Simulation summary

## monoclinic ordered MgTe0.5Se0.5 (Cm), Pm replacing Mg, 2a site at (0.75, 0, 0.21)
r2SCAN+rVV10 with HSE06 band edges results
remark: further charges may be stable
unpaired electrons outside 4f shells (charge +1): 0.00
unpaired electrons outside 4f shells (charge 0): 1

## triclinic silver pyrotungstate (P-1), Tb replacing Ag, crystallographic site 2i, (x, y, z) = (0.22, 0.83, 0.54)
r2SCAN with HSE06 band edges results
unpaired electrons outside 4f shells (charge +2): 0.00
unpaired electrons outside 4f shells (charge +1): 1
unpaired electrons outside 4f shells (charge 0): 0.00

## NdBi2O4Br (P4/mmm), Nd on Bi's site
r2SCAN with HSE06 band edges results
remark: Its formation energy is below zero at every Fermi level, so either the crystal takes up this defect in bulk, or a competing phase that would limit it isn't listed
unpaired electrons outside 4f shells (charge +3): 1
unpaired electrons outside 4f shells (charge +2): 0.00
unpaired electrons outside 4f shells (charge 0): 0.00

## triclinic CaF6Sn2 (P-1), Ho replacing Ca
r2SCAN+rVV10 with HSE06 band edges results
unpaired electrons outside 4f shells (charge +1): 0.00
unpaired electrons outside 4f shells (charge 0): 1
unpaired electrons outside 4f shells (charge -1): 0.00

## orthorhombic AsNaO9W2 (P212121), Pm replacing Na
r2SCAN with HSE06 band edges results
remark: further charges may be stable
unpaired electrons outside 4f shells (charge +2): 0.00
unpaired electrons outside 4f shells (charge +1): 1

## monoclinic NdO6Sr2Ta (P21/c), missing Nd atom
r2SCAN with HSE06 band edges results
unpaired electrons outside 4f shells (charge +3): 0.00
unpaired electrons outside 4f shells (charge +2): 1
unpaired electrons outside 4f shells (charge -2): 1
unpaired electrons outside 4f shells (charge -3): 0.00

## tetragonal AgCu2Se4Ta (P-42m), Sm replacing Ag
r2SCAN+rVV10 with HSE06 band edges results
unpaired electrons outside 4f shells (charge +2): 0.00
unpaired electrons outside 4f shells (charge +1): 1
unpaired electrons outside 4f shells (charge 0): 0.00
unpaired electrons outside 4f shells (charge -1): 1

## triclinic P4Pr3Rb3S16 (P-1), missing Pr atom, crystallographic site 2i, (x, y, z) = (0.25, 0.47, 1.0)
r2SCAN+rVV10 with HSE06 band edges results
remark: further charges may be stable
unpaired electrons outside 4f shells (charge +3): 0.00
unpaired electrons outside 4f shells (charge +1): 0.00
unpaired electrons outside 4f shells (charge -1): 0.00
unpaired electrons outside 4f shells (charge -2): 1
unpaired electrons outside 4f shells (charge -3): 0.00